- VPd7 [I4/mmm]: DFT (r2SCAN) bare plasma frequency ωpl 3.70 eV, rms band velocity at the Fermi level 2.67 ×10⁵ m/s, resistivity–mean free path product (ρλ) 11.1 ×10⁻¹⁶ Ω m², smallest principal plasma frequency 2.90 eV, maximum plasma energy ħω_p 4.04 eV, resistivity–mean free path product along the best axis 9.15 ×10⁻¹⁶ Ω m²
- ScZr2Al [P4/mmm]: DFT (r2SCAN) bare plasma frequency ωpl 3.47 eV, rms band velocity at the Fermi level 3.08 ×10⁵ m/s, resistivity–mean free path product (ρλ) 14.2 ×10⁻¹⁶ Ω m², smallest principal plasma frequency 3.40 eV, maximum plasma energy ħω_p 3.60 eV, resistivity–mean free path product along the best axis 14.1 ×10⁻¹⁶ Ω m²
- Ca4Pd2Ag3 [P-3m1]: DFT (r2SCAN) bare plasma frequency ωpl 4.20 eV, rms band velocity at the Fermi level 6.18 ×10⁵ m/s, resistivity–mean free path product (ρλ) 18.3 ×10⁻¹⁶ Ω m², smallest principal plasma frequency 4.12 eV, maximum plasma energy ħω_p 4.23 eV, resistivity–mean free path product along the best axis 17.7 ×10⁻¹⁶ Ω m²
- Sc2Ir3PtSi4 [P-4m2]: DFT (r2SCAN) bare plasma frequency ωpl 3.96 eV, rms band velocity at the Fermi level 5.47 ×10⁵ m/s, resistivity–mean free path product (ρλ) 17.4 ×10⁻¹⁶ Ω m², smallest principal plasma frequency 2.43 eV, maximum plasma energy ħω_p 4.53 eV, resistivity–mean free path product along the best axis 13.2 ×10⁻¹⁶ Ω m²
- CaLa8Ir4 [C2/m]: DFT (r2SCAN) bare plasma frequency ωpl 1.88 eV, rms band velocity at the Fermi level 2.48 ×10⁵ m/s, resistivity–mean free path product (ρλ) 37.4 ×10⁻¹⁶ Ω m², smallest principal plasma frequency 1.68 eV, maximum plasma energy ħω_p 2.08 eV, resistivity–mean free path product along the best axis 32.2 ×10⁻¹⁶ Ω m²
- La6Ge2TeSe3 [C2/m]: r2SCAN+rVV10 bare plasma frequency ωpl 3.15 eV, rms band velocity at the Fermi level 5.78 ×10⁵ m/s, resistivity–mean free path product (ρλ) 29.3 ×10⁻¹⁶ Ω m², smallest principal plasma frequency 2.97 eV, maximum plasma energy ħω_p 3.28 eV, resistivity–mean free path product along the best axis 27.4 ×10⁻¹⁶ Ω m²
- YHfCu2Sn2 [P-3m1]: DFT (r2SCAN) bare plasma frequency ωpl 3.53 eV, rms band velocity at the Fermi level 5.48 ×10⁵ m/s, resistivity–mean free path product (ρλ) 22.1 ×10⁻¹⁶ Ω m², smallest principal plasma frequency 1.99 eV, maximum plasma energy ħω_p 4.09 eV, resistivity–mean free path product along the best axis 16.7 ×10⁻¹⁶ Ω m²
- Sr2Pd3Bi4 [Fmmm]: r2SCAN+rVV10 bare plasma frequency ωpl 2.93 eV, rms band velocity at the Fermi level 4.29 ×10⁵ m/s, resistivity–mean free path product (ρλ) 25.9 ×10⁻¹⁶ Ω m², smallest principal plasma frequency 2.68 eV, maximum plasma energy ħω_p 3.24 eV, resistivity–mean free path product along the best axis 22.0 ×10⁻¹⁶ Ω m²
- Sr8Rh3TaO16 [I-4]: DFT (r2SCAN) bare plasma frequency ωpl 1.55 eV, rms band velocity at the Fermi level 2.40 ×10⁵ m/s, resistivity–mean free path product (ρλ) 53.6 ×10⁻¹⁶ Ω m², smallest principal plasma frequency 0.09 eV, maximum plasma energy ħω_p 1.89 eV, resistivity–mean free path product along the best axis 35.8 ×10⁻¹⁶ Ω m²
- Lu5Ge3 [P63/mcm]: DFT (r2SCAN) bare plasma frequency ωpl 2.01 eV, rms band velocity at the Fermi level 2.83 ×10⁵ m/s, resistivity–mean free path product (ρλ) 38.3 ×10⁻¹⁶ Ω m², smallest principal plasma frequency 1.93 eV, maximum plasma energy ħω_p 2.17 eV, resistivity–mean free path product along the best axis 30.1 ×10⁻¹⁶ Ω m²
- CaY2Sc [P4/mmm]: DFT (r2SCAN) bare plasma frequency ωpl 1.97 eV, rms band velocity at the Fermi level 3.35 ×10⁵ m/s, resistivity–mean free path product (ρλ) 43.8 ×10⁻¹⁶ Ω m², smallest principal plasma frequency 1.50 eV, maximum plasma energy ħω_p 2.17 eV, resistivity–mean free path product along the best axis 37.2 ×10⁻¹⁶ Ω m²
- Ca2LaAl9 [R-3m]: DFT (r2SCAN) bare plasma frequency ωpl 3.87 eV, rms band velocity at the Fermi level 5.01 ×10⁵ m/s, resistivity–mean free path product (ρλ) 18.2 ×10⁻¹⁶ Ω m², smallest principal plasma frequency 3.58 eV, maximum plasma energy ħω_p 4.01 eV, resistivity–mean free path product along the best axis 17.2 ×10⁻¹⁶ Ω m²
- BaNiAs2 [Cmcm]: DFT (r2SCAN) bare plasma frequency ωpl 3.09 eV, rms band velocity at the Fermi level 4.69 ×10⁵ m/s, resistivity–mean free path product (ρλ) 26.1 ×10⁻¹⁶ Ω m², smallest principal plasma frequency 1.97 eV, maximum plasma energy ħω_p 3.74 eV, resistivity–mean free path product along the best axis 18.1 ×10⁻¹⁶ Ω m²
- Cr2N [I41/amd]: DFT (r2SCAN) bare plasma frequency ωpl 2.92 eV, rms band velocity at the Fermi level 2.50 ×10⁵ m/s, resistivity–mean free path product (ρλ) 15.4 ×10⁻¹⁶ Ω m², smallest principal plasma frequency 2.16 eV, maximum plasma energy ħω_p 3.23 eV, resistivity–mean free path product along the best axis 12.8 ×10⁻¹⁶ Ω m²
- Pt3SnBi5 [P2/m]: r2SCAN+rVV10 bare plasma frequency ωpl 4.00 eV, rms band velocity at the Fermi level 7.12 ×10⁵ m/s, resistivity–mean free path product (ρλ) 23.3 ×10⁻¹⁶ Ω m², smallest principal plasma frequency 3.24 eV, maximum plasma energy ħω_p 4.74 eV, resistivity–mean free path product along the best axis 16.6 ×10⁻¹⁶ Ω m²
- NiRhCu14 [Amm2]: DFT (r2SCAN) bare plasma frequency ωpl 4.85 eV, rms band velocity at the Fermi level 4.86 ×10⁵ m/s, resistivity–mean free path product (ρλ) 11.1 ×10⁻¹⁶ Ω m², smallest principal plasma frequency 4.79 eV, maximum plasma energy ħω_p 4.88 eV, resistivity–mean free path product along the best axis 10.3 ×10⁻¹⁶ Ω m²
- NbBeBi [Cmcm]: r2SCAN+rVV10 bare plasma frequency ωpl 3.84 eV, rms band velocity at the Fermi level 5.69 ×10⁵ m/s, resistivity–mean free path product (ρλ) 19.7 ×10⁻¹⁶ Ω m², smallest principal plasma frequency 1.98 eV, maximum plasma energy ħω_p 4.58 eV, resistivity–mean free path product along the best axis 14.1 ×10⁻¹⁶ Ω m²
- Ba3PaO6 [R-3]: DFT (r2SCAN) bare plasma frequency ωpl 0.40 eV, rms band velocity at the Fermi level 0.51 ×10⁵ m/s, resistivity–mean free path product (ρλ) 166 ×10⁻¹⁶ Ω m², smallest principal plasma frequency 0.39 eV, maximum plasma energy ħω_p 0.40 eV, resistivity–mean free path product along the best axis 160 ×10⁻¹⁶ Ω m²
- Hf4Pd15Au [P4/mmm]: DFT (r2SCAN) bare plasma frequency ωpl 3.46 eV, rms band velocity at the Fermi level 6.12 ×10⁵ m/s, resistivity–mean free path product (ρλ) 27.4 ×10⁻¹⁶ Ω m², smallest principal plasma frequency 2.15 eV, maximum plasma energy ħω_p 3.95 eV, resistivity–mean free path product along the best axis 21.4 ×10⁻¹⁶ Ω m²
- NaCl-type ThAs: r2SCAN+rVV10 bare plasma frequency ωpl 5.43 eV, rms band velocity at the Fermi level 6.64 ×10⁵ m/s, resistivity–mean free path product (ρλ) 12.0 ×10⁻¹⁶ Ω m²
- ScRhZn [P-62m]: DFT (r2SCAN) bare plasma frequency ωpl 2.99 eV, rms band velocity at the Fermi level 2.78 ×10⁵ m/s, resistivity–mean free path product (ρλ) 17.0 ×10⁻¹⁶ Ω m², smallest principal plasma frequency 2.86 eV, maximum plasma energy ħω_p 3.22 eV, resistivity–mean free path product along the best axis 15.0 ×10⁻¹⁶ Ω m²
- Ti5Rh3 [P4/mmm]: DFT (r2SCAN) bare plasma frequency ωpl 3.38 eV, rms band velocity at the Fermi level 3.12 ×10⁵ m/s, resistivity–mean free path product (ρλ) 14.6 ×10⁻¹⁶ Ω m², smallest principal plasma frequency 1.73 eV, maximum plasma energy ħω_p 3.95 eV, resistivity–mean free path product along the best axis 10.9 ×10⁻¹⁶ Ω m²
- MgAg4Ga3 [C2/m]: DFT (r2SCAN) bare plasma frequency ωpl 7.74 eV, rms band velocity at the Fermi level 11.9 ×10⁵ m/s, resistivity–mean free path product (ρλ) 10.0 ×10⁻¹⁶ Ω m², smallest principal plasma frequency 7.56 eV, maximum plasma energy ħω_p 7.84 eV, resistivity–mean free path product along the best axis 9.71 ×10⁻¹⁶ Ω m²
- Ag3Ga8 [Pm-3m]: DFT (r2SCAN) bare plasma frequency ωpl 6.41 eV, rms band velocity at the Fermi level 9.62 ×10⁵ m/s, resistivity–mean free path product (ρλ) 12.1 ×10⁻¹⁶ Ω m²
- HfTi2B6 [P6/mmm]: DFT (r2SCAN) bare plasma frequency ωpl 3.92 eV, rms band velocity at the Fermi level 6.91 ×10⁵ m/s, resistivity–mean free path product (ρλ) 23.1 ×10⁻¹⁶ Ω m², smallest principal plasma frequency 3.77 eV, maximum plasma energy ħω_p 3.99 eV, resistivity–mean free path product along the best axis 21.8 ×10⁻¹⁶ Ω m²
- ZnAl4 [I4/m]: DFT (r2SCAN) bare plasma frequency ωpl 11.34 eV, rms band velocity at the Fermi level 15.4 ×10⁵ m/s, resistivity–mean free path product (ρλ) 6.11 ×10⁻¹⁶ Ω m², smallest principal plasma frequency 11.04 eV, maximum plasma energy ħω_p 11.93 eV, resistivity–mean free path product along the best axis 5.59 ×10⁻¹⁶ Ω m²
- ScRuSn4 [I4/mcm]: DFT (r2SCAN) bare plasma frequency ωpl 2.38 eV, rms band velocity at the Fermi level 3.30 ×10⁵ m/s, resistivity–mean free path product (ρλ) 30.6 ×10⁻¹⁶ Ω m², smallest principal plasma frequency 2.26 eV, maximum plasma energy ħω_p 2.61 eV, resistivity–mean free path product along the best axis 27.3 ×10⁻¹⁶ Ω m²
- Ag5Zn2Al [Pbam]: DFT (r2SCAN) bare plasma frequency ωpl 7.64 eV, rms band velocity at the Fermi level 12.3 ×10⁵ m/s, resistivity–mean free path product (ρλ) 10.8 ×10⁻¹⁶ Ω m², smallest principal plasma frequency 7.28 eV, maximum plasma energy ħω_p 8.09 eV, resistivity–mean free path product along the best axis 9.65 ×10⁻¹⁶ Ω m²
- La2Ir4ZnGa3 [P-4m2]: DFT (r2SCAN) bare plasma frequency ωpl 3.40 eV, rms band velocity at the Fermi level 4.65 ×10⁵ m/s, resistivity–mean free path product (ρλ) 20.3 ×10⁻¹⁶ Ω m², smallest principal plasma frequency 2.86 eV, maximum plasma energy ħω_p 3.65 eV, resistivity–mean free path product along the best axis 17.5 ×10⁻¹⁶ Ω m²
- B2 YbZn [Pm-3m]: DFT (r2SCAN) bare plasma frequency ωpl 4.52 eV, rms band velocity at the Fermi level 4.60 ×10⁵ m/s, resistivity–mean free path product (ρλ) 12.3 ×10⁻¹⁶ Ω m²
- La2Ga6Al [P-3m1]: DFT (r2SCAN) bare plasma frequency ωpl 4.33 eV, rms band velocity at the Fermi level 7.31 ×10⁵ m/s, resistivity–mean free path product (ρλ) 20.6 ×10⁻¹⁶ Ω m², smallest principal plasma frequency 3.38 eV, maximum plasma energy ħω_p 4.73 eV, resistivity–mean free path product along the best axis 17.1 ×10⁻¹⁶ Ω m²
- Dy2Cu2In [P4/mbm]: DFT (r2SCAN) bare plasma frequency ωpl 3.82 eV, rms band velocity at the Fermi level 3.88 ×10⁵ m/s, resistivity–mean free path product (ρλ) 14.2 ×10⁻¹⁶ Ω m², smallest principal plasma frequency 3.16 eV, maximum plasma energy ħω_p 4.87 eV, resistivity–mean free path product along the best axis 9.74 ×10⁻¹⁶ Ω m²